Computed values

## La$_{6}$NiAu$_{2}$N (space group P2$_{1}$/c)
r²SCAN results
unit cell volume (20 atoms): 553.2 Å³
volume per atom: 27.66 Å³

## hexagonal WSi$_{2}$
r²SCAN results
unit cell volume (9 atoms): 120.2 Å³
volume per atom: 13.35 Å³

## Na2Ta2WS6 (space group Cmc21)
r²SCAN results
unit cell volume (Z = 4): 826.8 Å³

## TlSe-type TlInTe$_{2}$
PET-MAD-S 1.6 (machine-learned potential) results
unit cell volume: 545.1 Å³
number of atoms in the cell: 16